Computed values

Compound; Space group; Functional; per-atom electron population of the occupied La(5d) states; La 5d-band center vs. EF (occupied states) [eV]; per-atom electron population of the occupied La(4f) states; La 4f-band center vs. EF (occupied states) [eV]; per-atom electron population of the occupied Rh(4d) states; Rh 4d-band center vs. EF (occupied states) [eV]
LaRh6Si3Sb; P-6m2; r2SCAN; 2.2; -3.10; 0.2; -2.11; 8.4; -2.93